Simulation summary

At the PET-OMat-S (machine-learned potential) level, CdZn3Se4 (P-43m, #215) shows a cell volume V (8 atoms) of 200.9 Å³.

According to SG4, V2RuSi2 (P4/mbm, #127) has a cell volume V of 127.8 Å³ and a number of formula units Z of 2.

At the MACE-MPA-0 (machine-learned potential) level, BaNiO3-type BaTiS3 shows a cell volume V (10 atoms) of 236.2 Å³.

According to r2SCAN, TaFeB2 (Pnma, #62) has a cell volume V of 154.9 Å³ and a number of atoms in the cell of 16.

At the r²SCAN+D4 level, H3P3O2Cl8 (P1, #1) shows a cell volume V (16 atoms) of 381.6 Å³.

According to rev-vdW-DF2, PbMgSSe (P6_3mc, #186) has a cell volume V (Z = 2) of 218.4 Å³.

At the LAK level, L10 FePd (P4/mmm) shows a cell volume V (2 atoms) of 29.19 Å³ and a volume per atom of 14.59 Å³.

At the optB88-vdW level, Au3Cu (I4/mmm, #139) shows a cell volume V of 133.0 Å³ and a number of formula units Z of 2.

According to PET-OMat-S (machine-learned potential), cristobalite-type GeO2 (P4_12_12, #92) has a cell volume V of 188.9 Å³, a number of atoms in the cell of 12 and a volume per atom of 15.74 Å³.

According to r2SCAN, CaAlNO (Pmc2_1, #26) has a cell volume V (Z = 2) of 106.5 Å³.

At the HSE06 level, CoFe8Ga7Te8O48 (P312, #149) shows a cell volume V of 753.8 Å³ and a number of formula units Z of 1.

At the PBEsol level, BaRhAgAs2 (I-4m2, #119) shows a cell volume V of 214.9 Å³ and a number of atoms in the cell of 10.

At the optB88-vdW level, Mo2N (P6_3/mmc, #194) shows a cell volume V (Z = 2) of 73.51 Å³.

According to PET-OMAD-S (machine-learned potential), Sn4SSe2Te (C2/m) has a cell volume V of 427.5 Å³ and a number of formula units Z of 2.

At the r2SCAN level, TaFeSi2 (Pbam) shows a cell volume V of 621.1 Å³ and a number of atoms in the cell of 48.

At the r2SCAN level, corundum-type Ti2O3 shows a cell volume V (hexagonal axes, 30 atoms) of 311.2 Å³.